Calculated properties

(1 0 0) ZrNbSb surface (space group Pnma), d_slab = 7.3 Å by PBEsol+DMFT => Sommerfeld parameter γ 6.756 mJ/(mol K²)